We ran r2SCAN+rVV10 on TlAg3ZrTe4 (space group P-43m, #215) and found that its energy above the convex hull is 115 meV per atom, its E_coh per atom is 3.46 eV per atom, its crystallographic density Dx is 6.05 g/cm^3 and its spin-orbit-corrected formation energy per atom is -0.341 eV per atom. We ran r2SCAN on the (110) surface of LaFe9Si4 (space group I4/mcm) and found that its electron work function is 3.46 eV.